First-principles data

Task: estimate the r2SCAN result for Tb2Ti2O5S2 (I4/mmm).
Answer: maximum polar-mode LO frequency ω_LO 1027 cm-1

Q: What does r²SCAN+U and HSE06 give for Mn2O(PO4) (#62)?
A: The maximum polar-mode LO frequency ω_LO is 1208 cm-1.

Q: What does r2SCAN give for CsNa2BO3 (#59)?
A: The maximum polar-mode LO frequency ω_LO is 1301 cm-1.

Task: estimate the r2SCAN result for Ba2Ho(BO3)2Cl (#11).
Answer: maximum polar-mode LO frequency ω_LO 1401 cm-1

Q: What does r2SCAN give for LiBO2 (#122)?
A: The maximum polar-mode LO frequency ω_LO is 1211 cm-1.

Q: What does r2SCAN give for Ca3Si8P14 (#14)?
A: The maximum polar-mode LO frequency ω_LO is 525 cm-1.

Q: What does r²SCAN and r²SCAN+rVV10 give for Y2ScIn3Se6 (C2/m)?
A: The maximum polar-mode LO frequency ω_LO is 256 cm-1.

Task: estimate the r²SCAN and HSE06 result for Tm6ReO12 (#148).
Answer: maximum polar-mode LO frequency ω_LO 710 cm-1